{"compound": "Sn4PtS3Se7", "space_group": "Cm", "method": "r²SCAN+rVV10", "average interlayer spacing [angstrom]": 6.062}
{"compound": "Mn3Fe2Co2 intermetallic", "space_group": "Fmmm, orthorhombic", "system": "at 3 GPa", "method": "PBEsol+DMFT", "largest persistent d-electron local moment in the paramagnet [μ_B]": 3.245, "maximum instantaneous local moment of a d shell [μ_B]": 3.487}